According to r2SCAN, half-Heusler NbRuSb (F-43m, no. 216) (at T = 600 K) has a lattice thermal conductivity of 11 W/mK, a κ_lat without phonon-isotope scattering of 11 W/mK, a κL at 100 nm grain size of 7.7 W/mK, a phononic thermal diffusivity of 5.4 mm²/s, an isochoric heat capacity per unit volume of 2.09 MJ/(m³ K) and an anharmonic phonon linewidth as a percentage of phonon frequency (weighted by heat capacity) of 0.75.